Computed values

r2SCAN gives Ta4Rh5Sb5 [I-4] a constant-volume heat capacity (Cv, 50 K) of 95 J/(mol K), a constant-volume heat capacity (Cv, 100 K) of 225 J/(mol K), a constant-volume heat capacity (Cv, 200 K) of 309 J/(mol K), a constant-volume heat capacity (Cv, 298 K) of 330 J/(mol K), a constant-volume heat capacity (Cv, 600 K) of 344 J/(mol K) and a constant-volume heat capacity (Cv, 1000 K) of 347 J/(mol K).
r2SCAN predicts that strontium pyrovanadate (Sr2V2O7) [P-1] has a constant-volume heat capacity (Cv, 50 K) of 43 J/(mol K), a constant-volume heat capacity (Cv, 100 K) of 101 J/(mol K), a constant-volume heat capacity (Cv, 200 K) of 170 J/(mol K), a constant-volume heat capacity (Cv, 298 K) of 207 J/(mol K), a constant-volume heat capacity (Cv, 600 K) of 251 J/(mol K) and a constant-volume heat capacity (Cv, 1000 K) of 265 J/(mol K).
r2SCAN+rVV10 gives K2AgCaBr5 [Cmc2_1] a constant-volume heat capacity (Cv, 50 K) of 123.3 J/(mol K), a constant-volume heat capacity (Cv, 100 K) of 184.5 J/(mol K), a constant-volume heat capacity (Cv, 200 K) of 212.4 J/(mol K), a constant-volume heat capacity (Cv, 298 K) of 218.7 J/(mol K), a constant-volume heat capacity (Cv, 600 K) of 223.2 J/(mol K) and a constant-volume heat capacity (Cv, 1000 K) of 224.1 J/(mol K).
r2SCAN+U gives Sr3Fe2O5 [Immm] a constant-volume heat capacity (Cv, 50 K) of 38 J/(mol K), a constant-volume heat capacity (Cv, 100 K) of 110 J/(mol K), a constant-volume heat capacity (Cv, 200 K) of 185 J/(mol K), a constant-volume heat capacity (Cv, 298 K) of 215 J/(mol K), a constant-volume heat capacity (Cv, 600 K) of 240 J/(mol K) and a constant-volume heat capacity (Cv, 1000 K) of 246 J/(mol K).
r2SCAN+rVV10 gives Ba6AsP3 [R3] a constant-volume heat capacity (Cv, 50 K) of 126 J/(mol K), a constant-volume heat capacity (Cv, 100 K) of 196 J/(mol K), a constant-volume heat capacity (Cv, 200 K) of 233 J/(mol K), a constant-volume heat capacity (Cv, 298 K) of 242 J/(mol K), a constant-volume heat capacity (Cv, 600 K) of 247 J/(mol K) and a constant-volume heat capacity (Cv, 1000 K) of 249 J/(mol K).
r2SCAN+rVV10 predicts that Ba2GdCl7 [P2_1/c] has a constant-volume heat capacity (Cv, 50 K) of 96 J/(mol K), a constant-volume heat capacity (Cv, 100 K) of 178 J/(mol K), a constant-volume heat capacity (Cv, 200 K) of 227 J/(mol K), a constant-volume heat capacity (Cv, 298 K) of 239 J/(mol K), a constant-volume heat capacity (Cv, 600 K) of 247 J/(mol K) and a constant-volume heat capacity (Cv, 1000 K) of 248 J/(mol K).
r2SCAN gives Ta2C [Pnma] a constant-volume heat capacity (Cv, 50 K) of 12.9 J/(mol K), a constant-volume heat capacity (Cv, 100 K) of 33.3 J/(mol K), a constant-volume heat capacity (Cv, 200 K) of 49.8 J/(mol K), a constant-volume heat capacity (Cv, 298 K) of 59.1 J/(mol K), a constant-volume heat capacity (Cv, 600 K) of 69.6 J/(mol K) and a constant-volume heat capacity (Cv, 1000 K) of 72.9 J/(mol K). In experiments on Ta2C (P-3m1), the heat capacity is 60.95 J/(mol K) (298.15 K).
r2SCAN predicts that RbZn(SO4)Cl [P21/c] has a constant-volume heat capacity (Cv, 50 K) of 56.8 J/(mol K), a constant-volume heat capacity (Cv, 100 K) of 91.2 J/(mol K), a constant-volume heat capacity (Cv, 200 K) of 125.6 J/(mol K), a constant-volume heat capacity (Cv, 298 K) of 146.4 J/(mol K), a constant-volume heat capacity (Cv, 600 K) of 178.4 J/(mol K) and a constant-volume heat capacity (Cv, 1000 K) of 190.4 J/(mol K).
r2SCAN predicts that CuRuTeO6 [C2/c] has a constant-volume heat capacity (Cv, 50 K) of 26.1 J/(mol K), a constant-volume heat capacity (Cv, 100 K) of 66.6 J/(mol K), a constant-volume heat capacity (Cv, 200 K) of 133.2 J/(mol K), a constant-volume heat capacity (Cv, 298 K) of 170.1 J/(mol K), a constant-volume heat capacity (Cv, 600 K) of 207.9 J/(mol K) and a constant-volume heat capacity (Cv, 1000 K) of 218.7 J/(mol K).
r2SCAN+rVV10 predicts that La3MnGaSe7 [P6_3] has a constant-volume heat capacity (Cv, 50 K) of 120 J/(mol K), a constant-volume heat capacity (Cv, 100 K) of 221 J/(mol K), a constant-volume heat capacity (Cv, 200 K) of 275 J/(mol K), a constant-volume heat capacity (Cv, 298 K) of 288 J/(mol K), a constant-volume heat capacity (Cv, 600 K) of 296 J/(mol K) and a constant-volume heat capacity (Cv, 1000 K) of 299 J/(mol K).
r2SCAN predicts that Ca2PtRhO6 [C2/m] has a constant-volume heat capacity (Cv, 50 K) of 19 J/(mol K), a constant-volume heat capacity (Cv, 100 K) of 67 J/(mol K), a constant-volume heat capacity (Cv, 200 K) of 147 J/(mol K), a constant-volume heat capacity (Cv, 298 K) of 190 J/(mol K), a constant-volume heat capacity (Cv, 600 K) of 232 J/(mol K) and a constant-volume heat capacity (Cv, 1000 K) of 243 J/(mol K).
r2SCAN predicts that CaCr2Al20 [Fd-3m] has a constant-volume heat capacity (Cv, 50 K) of 71 J/(mol K), a constant-volume heat capacity (Cv, 100 K) of 253 J/(mol K), a constant-volume heat capacity (Cv, 200 K) of 446 J/(mol K), a constant-volume heat capacity (Cv, 298 K) of 511 J/(mol K), a constant-volume heat capacity (Cv, 600 K) of 557 J/(mol K) and a constant-volume heat capacity (Cv, 1000 K) of 568 J/(mol K).
r2SCAN gives Er6Cu16Al7 [Fm-3m] a constant-volume heat capacity (Cv, 50 K) of 209 J/(mol K), a constant-volume heat capacity (Cv, 100 K) of 458 J/(mol K), a constant-volume heat capacity (Cv, 200 K) of 629 J/(mol K), a constant-volume heat capacity (Cv, 298 K) of 679 J/(mol K), a constant-volume heat capacity (Cv, 600 K) of 710 J/(mol K) and a constant-volume heat capacity (Cv, 1000 K) of 719 J/(mol K).
r2SCAN predicts that CaAuIn [Pnma] has a constant-volume heat capacity (Cv, 50 K) of 36.6 J/(mol K), a constant-volume heat capacity (Cv, 100 K) of 60.0 J/(mol K), a constant-volume heat capacity (Cv, 200 K) of 70.5 J/(mol K), a constant-volume heat capacity (Cv, 298 K) of 72.9 J/(mol K), a constant-volume heat capacity (Cv, 600 K) of 74.4 J/(mol K) and a constant-volume heat capacity (Cv, 1000 K) of 74.7 J/(mol K).
r2SCAN predicts that VNiP [Pnma] has a constant-volume heat capacity (Cv, 50 K) of 7.2 J/(mol K), a constant-volume heat capacity (Cv, 100 K) of 29.4 J/(mol K), a constant-volume heat capacity (Cv, 200 K) of 55.5 J/(mol K), a constant-volume heat capacity (Cv, 298 K) of 64.8 J/(mol K), a constant-volume heat capacity (Cv, 600 K) of 72.0 J/(mol K) and a constant-volume heat capacity (Cv, 1000 K) of 73.8 J/(mol K).
r2SCAN gives Sr7Hf(BO3)6 [R-3] a constant-volume heat capacity (Cv, 50 K) of 122 J/(mol K), a constant-volume heat capacity (Cv, 100 K) of 285 J/(mol K), a constant-volume heat capacity (Cv, 200 K) of 454 J/(mol K), a constant-volume heat capacity (Cv, 298 K) of 547 J/(mol K), a constant-volume heat capacity (Cv, 600 K) of 691 J/(mol K) and a constant-volume heat capacity (Cv, 1000 K) of 752 J/(mol K).
r2SCAN gives NdAuGe [P6_3mc] a constant-volume heat capacity (Cv, 50 K) of 37.8 J/(mol K), a constant-volume heat capacity (Cv, 100 K) of 59.7 J/(mol K), a constant-volume heat capacity (Cv, 200 K) of 70.2 J/(mol K), a constant-volume heat capacity (Cv, 298 K) of 72.6 J/(mol K), a constant-volume heat capacity (Cv, 600 K) of 74.4 J/(mol K) and a constant-volume heat capacity (Cv, 1000 K) of 74.7 J/(mol K).
r2SCAN predicts that bandylite (Cu[B(OH)4]Cl) has a constant-volume heat capacity (Cv, 50 K) of 25 J/(mol K), a constant-volume heat capacity (Cv, 100 K) of 60 J/(mol K), a constant-volume heat capacity (Cv, 200 K) of 109 J/(mol K), a constant-volume heat capacity (Cv, 298 K) of 145 J/(mol K), a constant-volume heat capacity (Cv, 600 K) of 201 J/(mol K) and a constant-volume heat capacity (Cv, 1000 K) of 230 J/(mol K).
r2SCAN gives kyawthuite (BiSbO4) [C2/c] a constant-volume heat capacity (Cv, 50 K) of 21.0 J/(mol K), a constant-volume heat capacity (Cv, 100 K) of 50.4 J/(mol K), a constant-volume heat capacity (Cv, 200 K) of 92.4 J/(mol K), a constant-volume heat capacity (Cv, 298 K) of 114.6 J/(mol K), a constant-volume heat capacity (Cv, 600 K) of 138.6 J/(mol K) and a constant-volume heat capacity (Cv, 1000 K) of 145.2 J/(mol K).
r2SCAN gives BaSc2Si3O10 [P2_1/m] a constant-volume heat capacity (Cv, 50 K) of 35 J/(mol K), a constant-volume heat capacity (Cv, 100 K) of 102 J/(mol K), a constant-volume heat capacity (Cv, 200 K) of 206 J/(mol K), a constant-volume heat capacity (Cv, 298 K) of 269 J/(mol K), a constant-volume heat capacity (Cv, 600 K) of 350 J/(mol K) and a constant-volume heat capacity (Cv, 1000 K) of 379 J/(mol K).
r2SCAN predicts that BaMg2Ga2N4 [Cm] has a constant-volume heat capacity (Cv, 50 K) of 26.1 J/(mol K), a constant-volume heat capacity (Cv, 100 K) of 70.2 J/(mol K), a constant-volume heat capacity (Cv, 200 K) of 136.8 J/(mol K), a constant-volume heat capacity (Cv, 298 K) of 172.8 J/(mol K), a constant-volume heat capacity (Cv, 600 K) of 208.8 J/(mol K) and a constant-volume heat capacity (Cv, 1000 K) of 218.7 J/(mol K).
r2SCAN gives Cs2Sr2(CO3)3 [I2_13] a constant-volume heat capacity (Cv, 50 K) of 102 J/(mol K), a constant-volume heat capacity (Cv, 100 K) of 182 J/(mol K), a constant-volume heat capacity (Cv, 200 K) of 240 J/(mol K), a constant-volume heat capacity (Cv, 298 K) of 274 J/(mol K), a constant-volume heat capacity (Cv, 600 K) of 339 J/(mol K) and a constant-volume heat capacity (Cv, 1000 K) of 371 J/(mol K).
r2SCAN+rVV10 predicts that BaCa2P2 [P-3m1] has a constant-volume heat capacity (Cv, 50 K) of 36.0 J/(mol K), a constant-volume heat capacity (Cv, 100 K) of 77.5 J/(mol K), a constant-volume heat capacity (Cv, 200 K) of 108.5 J/(mol K), a constant-volume heat capacity (Cv, 298 K) of 117.0 J/(mol K), a constant-volume heat capacity (Cv, 600 K) of 122.5 J/(mol K) and a constant-volume heat capacity (Cv, 1000 K) of 124.0 J/(mol K).
r2SCAN gives CsScMo2O8 [P-3m1] a constant-volume heat capacity (Cv, 50 K) of 70 J/(mol K), a constant-volume heat capacity (Cv, 100 K) of 127 J/(mol K), a constant-volume heat capacity (Cv, 200 K) of 194 J/(mol K), a constant-volume heat capacity (Cv, 298 K) of 228 J/(mol K), a constant-volume heat capacity (Cv, 600 K) of 272 J/(mol K) and a constant-volume heat capacity (Cv, 1000 K) of 289 J/(mol K).
r2SCAN predicts that SrSi2-type barium disilicide (BaSi2) has a constant-volume heat capacity (Cv, 50 K) of 21.0 J/(mol K), a constant-volume heat capacity (Cv, 100 K) of 42.6 J/(mol K), a constant-volume heat capacity (Cv, 200 K) of 62.4 J/(mol K), a constant-volume heat capacity (Cv, 298 K) of 68.7 J/(mol K), a constant-volume heat capacity (Cv, 600 K) of 73.2 J/(mol K) and a constant-volume heat capacity (Cv, 1000 K) of 74.1 J/(mol K).
r2SCAN predicts that paradamite (Zn2(AsO4)(OH)) has a constant-volume heat capacity (Cv, 50 K) of 28.8 J/(mol K), a constant-volume heat capacity (Cv, 100 K) of 69.3 J/(mol K), a constant-volume heat capacity (Cv, 200 K) of 124.2 J/(mol K), a constant-volume heat capacity (Cv, 298 K) of 155.7 J/(mol K), a constant-volume heat capacity (Cv, 600 K) of 195.3 J/(mol K) and a constant-volume heat capacity (Cv, 1000 K) of 208.8 J/(mol K).
r2SCAN predicts that Li2PdO2 [Immm] has a constant-volume heat capacity (Cv, 50 K) of 9.5 J/(mol K), a constant-volume heat capacity (Cv, 100 K) of 30.0 J/(mol K), a constant-volume heat capacity (Cv, 200 K) of 71.0 J/(mol K), a constant-volume heat capacity (Cv, 298 K) of 93.5 J/(mol K), a constant-volume heat capacity (Cv, 600 K) of 115.5 J/(mol K) and a constant-volume heat capacity (Cv, 1000 K) of 121.0 J/(mol K).
r2SCAN+U predicts that V2SiO5 [Fddd] has a constant-volume heat capacity (Cv, 50 K) of 12.0 J/(mol K), a constant-volume heat capacity (Cv, 100 K) of 44.8 J/(mol K), a constant-volume heat capacity (Cv, 200 K) of 103.2 J/(mol K), a constant-volume heat capacity (Cv, 298 K) of 136.0 J/(mol K), a constant-volume heat capacity (Cv, 600 K) of 176.8 J/(mol K) and a constant-volume heat capacity (Cv, 1000 K) of 190.4 J/(mol K).
r2SCAN gives La4VOSe6 [P63mc] a constant-volume heat capacity (Cv, 50 K) of 112 J/(mol K), a constant-volume heat capacity (Cv, 100 K) of 211 J/(mol K), a constant-volume heat capacity (Cv, 200 K) of 270 J/(mol K), a constant-volume heat capacity (Cv, 298 K) of 284 J/(mol K), a constant-volume heat capacity (Cv, 600 K) of 295 J/(mol K) and a constant-volume heat capacity (Cv, 1000 K) of 298 J/(mol K).
r2SCAN+rVV10 gives MgGeSb2 [I-42d] a constant-volume heat capacity (Cv, 50 K) of 36.4 J/(mol K), a constant-volume heat capacity (Cv, 100 K) of 65.2 J/(mol K), a constant-volume heat capacity (Cv, 200 K) of 88.0 J/(mol K), a constant-volume heat capacity (Cv, 298 K) of 94.0 J/(mol K), a constant-volume heat capacity (Cv, 600 K) of 98.4 J/(mol K) and a constant-volume heat capacity (Cv, 1000 K) of 99.2 J/(mol K).
r2SCAN gives YNi4Si [Cmmm] a constant-volume heat capacity (Cv, 50 K) of 28.2 J/(mol K), a constant-volume heat capacity (Cv, 100 K) of 79.8 J/(mol K), a constant-volume heat capacity (Cv, 200 K) of 123.6 J/(mol K), a constant-volume heat capacity (Cv, 298 K) of 136.8 J/(mol K), a constant-volume heat capacity (Cv, 600 K) of 146.4 J/(mol K) and a constant-volume heat capacity (Cv, 1000 K) of 148.2 J/(mol K).
r2SCAN gives Hf3B4 [Immm] a constant-volume heat capacity (Cv, 50 K) of 19.6 J/(mol K), a constant-volume heat capacity (Cv, 100 K) of 53.2 J/(mol K), a constant-volume heat capacity (Cv, 200 K) of 97.3 J/(mol K), a constant-volume heat capacity (Cv, 298 K) of 126.7 J/(mol K), a constant-volume heat capacity (Cv, 600 K) of 159.6 J/(mol K) and a constant-volume heat capacity (Cv, 1000 K) of 168.7 J/(mol K).